DFT results

## AlMnRb₂Se₄ (Fddd)
r2SCAN+rVV10 results
energy above hull (E_hull): 74 meV per atom
atomization energy per atom: 3.62 eV per atom
DOS at the Fermi level: 0.28 per eV per atom
bare Sommerfeld coefficient: 5.28 mJ/(mol K²)
ρ_calc: 3.89 g/cm3

## Ca₂In₈Zn (P4/mmm)
r2SCAN meta-GGA results
atomization energy per atom: 2.55 eV per atom
DOS at the Fermi level: 0.42 per eV per atom
bare Sommerfeld coefficient: 10.9 mJ/(mol K²)
ρ_calc: 6.37 g/cm3

## Ca₂MgPt₃Si₄ (P4̄m2)
r2SCAN meta-GGA results
energy above hull (E_hull): 41 meV per atom
atomization energy per atom: 5.02 eV per atom
DOS at the Fermi level: 0.39 per eV per atom
bare Sommerfeld coefficient: 9.2 mJ/(mol K²)
ρ_calc: 7.43 g/cm3
energy of formation including the spin-orbit interaction: -0.859 eV per atom

## BaIrSb (P2₁3)
r2SCAN+rVV10 results
energy above hull (E_hull): 83 meV per atom
atomization energy per atom: 4.96 eV per atom
DOS at the Fermi level: 0.23 per eV per atom
bare Sommerfeld coefficient: 1.62 mJ/(mol K²)
ρ_calc: 8.65 g/cm3
energy of formation including the spin-orbit interaction: -0.729 eV per atom